1. AgMgInS₃ (No. 8): DFT (PBEsol) average electron effective mass 0.15 m0
2. CoSnS (P21/c): DFT (r2SCAN) average electron effective mass 1.40 m0
3. CaSbO₄ (No. 2): DFT (PBEsol) average electron effective mass 0.79 m0
4. HgGa₂Te₂Se₂ (No. 1): MVS average electron effective mass 0.19 m0
5. AlInGa₃P₅ (No. 8): DFT (r2SCAN) (remark: doubtful) average electron effective mass 0.38 m0
6. Li₁₀N₃Cl (No. 187): DFT (r2SCAN) average electron effective mass 0.40 m0
7. CsHgVCl₆ (No. 5): r2SCAN+U+rVV10 average electron effective mass 17.00 m0
8. PdRuO₄ (No. 14): DFT (r2SCAN) average electron effective mass 2.00 m0
9. La₂CoPdO₆ (No. 148): r2SCAN+U average electron effective mass 2.90 m0
10. LiGd4CuO8 (Cmmm): DFT (r2SCAN) average electron effective mass 1.50 m0
11. AgSnO(AsO₄) (No. 15): DFT (r2SCAN) average electron effective mass 0.32 m0
12. langasite-type Ba₃Co₃(TeO₆)(PO₄)₂: r2SCAN+U average electron effective mass 0.62 m0